First-principles data

According to optB86b-vdW, CaCoAgGe₂ (space group F222) (remark: another spin order may be lower) has a total magnetic moment of 0.94 μB per formula unit. At the TM level, KReCl₄F₂ (space group I4/mmm) (remark: another spin order may be lower) shows a magnetic moment per formula unit of 2.0 μB. At the HSE06 level, SrSbO3 (space group P21/c) shows a magnetic moment of 0.00 μB per formula unit. At the r²SCAN+rVV10 level, Ti₂AlSi₃ (space group Amm2) shows a net magnetic moment per f.u. of 0.00 μ_B. According to r²SCAN+U, Mg₁₅Ni₁₆CrO₃₂ (space group I4/mmm) (remark: the magnetic order is undecided) has a total magnetic moment of 4.00 μB/formula unit. According to LDA, Sr₂ScRuO₆ (space group Fm3̄m) (remark: not the ground state) has a magnetic moment of 1.39 μB per formula unit. According to r2SCAN, YbAg8 (space group I41/amd) has a magnetic moment per formula unit of 0.00 μB. At the r²SCANh level, Sr₇Bi₁₂MgO₃₈ (space group R3) shows a total spin moment of 0.00 μB per formula unit. At the r2SCAN level, UIr2Si2 (space group I4/mmm) shows a total magnetic moment per formula unit of 0.00 μB. According to r2SCAN, MnCo₂Ge (space group Fm3̄m) has a total magnetic moment per formula unit of 5.02 μB. According to PBEsol, Sr2RuNbO6 (space group P4/mbm) has a net magnetic moment per f.u. of 1.14 μ_B. According to r²SCAN+D3(BJ), V₃GeS₈ (space group Immm) (remark: another spin order may be lower) has a magnetic moment per formula unit of 3.08 μB. At the r²SCAN+rVV10 level, GaHfSe₃ (space group P3m1) shows a total magnetic moment of 0.00 μB/formula unit. At the r²SCAN+rVV10 level, Y2Bi (space group I4/mmm) shows a total spin moment per formula unit of 1.18 μB. According to r2SCAN, CoPt₃ (space group I4/mmm) has a net magnetic moment of 3.1 μB per formula unit. At the r²SCAN0 level, titanite-type CaAlSiO₄F shows a total spin moment of 0.00 μB/formula unit. According to r2SCAN, ZrCo₂Ni (space group P4/mmm) has a magnetic moment per formula unit of 1.78 μB. At the r²SCAN+rVV10 level, Co3CuIn4 (space group P3m1) (remark: another spin order may be lower) shows a total spin moment of 5.42 μB/formula unit. At the GAM level, Ti3Au5 (space group P4/mmm) shows a total spin moment of 1.19 μB/formula unit. According to r2SCAN, Mn2CoGe (space group P4/nmm) (remark: the magnetic order is undecided) has a net moment per formula unit of 1.90 μB. According to r2SCAN, Li₂PdAu (space group I4̄m2) has a net magnetic moment of 0.00 μB per formula unit. At the r²SCAN+rVV10 level, YIn₁₁N₁₂ (space group Cmc2₁) shows a magnetic moment of 0.00 μB/formula unit. At the HSE06 level, zinc blende MnSe (space group F4̄3m) shows a net moment of 0.00 μB/formula unit. According to HSE06, TiCoRuCu (space group F4̄3m) (remark: another spin order may be lower) has a net magnetic moment of 1.79 μB/formula unit. At the r²SCAN+U level, Li₄Ni₃F₁₂ (space group P1̄) shows a magnetic moment per formula unit of 0.00 μB. According to HSE06, MgZn2O3 (space group P31m) has a magnetic moment of 0.00 μB/formula unit. According to r2SCAN, K₄PbO₄ (space group P1̄) has a net magnetic moment per f.u. of 0.00 μ_B. At the r2SCAN level, MoRuGa₆ (space group Cmmm) shows a total magnetic moment of 0.00 μB per formula unit. According to r²SCAN+U+rVV10, LiCu₂VO₄ (space group I4̄2m) has a magnetic moment per formula unit of 0.00 μB. At the r2SCAN level, SrCu₄P₂ (space group R3̄m) shows a magnetic moment per formula unit of 0.00 μB. According to r²SCANh, Ca₁₆TiSn₁₅O₄₈ (space group P1̄) has a total magnetic moment of 0.00 μB/formula unit. According to r2SCAN, Fe₆CoNi (space group R3̄m) has a net magnetic moment per f.u. of 19.03 μ_B.